compound  space group  theory  result
CrVO4-type TiSiO₄  -  r²SCAN  volume of the unit cell (Z = 4) 261.6 Å³
monoclinic Ga₂O₃  -  r²SCAN  cell volume V 211.9 Å³; number of atoms in the cell 20
Sc₂FeAl₄Si₂  I4/mmm  vdW-DF-cx  conventional cell volume 295.9 Å³; number of formula units Z 2
BrCl  Cmcm  optB86b-vdW  unit-cell volume 227.0 Å³; number of formula units Z 4
rock-salt PbSe  Fm-3m  PBEsol  volume of the unit cell (8 atoms) 226.7 Å³; volume per atom 28.34 Å³
HfZr₃O₈  Pm  PBEsol  volume of the conventional unit cell 140.4 Å³; number of atoms in the cell 12
Hf₂GeO₆  P1̄  r²SCAN  conventional cell volume 384.8 Å³; number of formula units Z 4; volume per atom 10.69 Å³
BiTh₂ON  P3m1  r2SCANh  unit cell volume (5 atoms) 110.2 Å³